DFT results

When a F-on-S substitution (F(S)) in hafnium disulfide (space group Fd-3m) (in the growth that favours it most) is calculated with r2SCAN with HSE06 band edges, the formation energy ΔE_f with the Fermi level at the center of the bandgap is -0.25 eV. We ran r2SCAN with HSE06 band edges on a Sb-on-Te substitution (Sb(Te)) in BaGeTeO₆ (space group P312) (in the growth that favours it most) (remark: further charges may be stable) and found that its formation energy ΔE_f with the Fermi level at the center of the bandgap is 1.02 eV.